At the PET-OMat-S (machine-learned potential) level, trigonal TlGa2Al3As6 [P3m1, #156] shows a unit-cell volume of 298.5 Å³ and a number of formula units Z of 1.
At the DFT-r2SCAN level, HgZnS2 [R3m] shows a unit-cell volume (hexagonal axes, 24 atoms) of 543.0 Å³.
According to DFT-r2SCAN, orthorhombic CsZnMnF6 [Imma, #74] has a unit-cell volume (Z = 4) of 563.4 Å³.
At the DFT-PBEsol level, trigonal Rh3Mg2In [P-3m1, #164] shows a unit-cell volume (Z = 1) of 91.02 Å³.
According to DFT-PBE, tetragonal SrSO4 [I4_1/a, #88] has a unit-cell volume (24 atoms) of 318.7 Å³.
At the DFT-r2SCAN level, orthorhombic Sc4SbSe2 [Cmcm, #63] shows a unit-cell volume of 623.3 Å³ and a number of formula units Z of 4.
At the DFT-PBEsol level, BaZrIr [P4/nmm] shows a unit-cell volume (6 atoms) of 161.2 Å³.
According to DFT-r2SCAN, tetragonal TiW6Re3 [P4/nmm, #129] has a unit-cell volume (20 atoms) of 310.0 Å³.